Computed values

r²SCAN+rVV10 gives Sr2NiRh [R3m] an elastic constant (C11) of 79.2 GPa, an elastic constant (C12) of 32.9 GPa, an elastic constant (C13) of 7.4 GPa, an elastic constant (C33) of 34.9 GPa, an elastic constant (C44) of 3.6 GPa and an elastic constant (C14) of 1.4 GPa.

r²SCAN + spin-orbit coupling gives electrons in KAlF4 [P21/m] a Seebeck coefficient at 300 K (doping 1e+18 per cm³) of -422 μV/K, a Seebeck coefficient at 300 K (doping 1e+19 per cm³) of -229 μV/K and a Seebeck coefficient at 300 K (doping 1e+20 per cm³) of -77 μV/K.